Calculated properties

Pd8Sn3 (space group C2/m)
functional: GGA-PBEsol
formation energy per atom: -0.51 eV atom⁻¹

Cl8Na2NpPu (space group P2/m)
functional: r²SCAN+rVV10
formation energy per atom: -2.32 eV atom⁻¹

BaN4Ti2Zn (space group P6322)
functional: r²SCAN
formation energy per atom: -1.28 eV atom⁻¹

Cs2Ge3MgSe8 (space group P212121)
functional: r²SCAN+D3
formation energy per atom: -0.85 eV atom⁻¹

Cr2Si (space group I4/mmm)
functional: r²SCAN
formation energy per atom: -0.07 eV atom⁻¹

Na10Sn12Sr (space group I-43m)
functional: r²SCAN+rVV10
formation energy per atom: -0.33 eV atom⁻¹

BiCa4NSe (space group Cmcm)
functional: r²SCAN+rVV10
formation energy per atom: -1.47 eV atom⁻¹

LaY2MgCo (space group P4/mmm)
functional: r²SCAN
formation energy per atom: 0.01 eV atom⁻¹